Calculated properties

plutonium tantalum oxide (PuTa4O11) (space group P6322); r2SCAN+U; 6d orbital population per Pu atom (occupied states): 1.0; DOS-weighted average of E − E_F over occupied Pu 6d states: -6.94 eV; 5f orbital population per Pu atom (occupied states): 5.4; DOS-weighted average of E − E_F over occupied Pu 5f states: -1.90 eV; 5d orbital population per Ta atom (occupied states): 2.4; DOS-weighted average of E − E_F over occupied Ta 5d states: -7.61 eV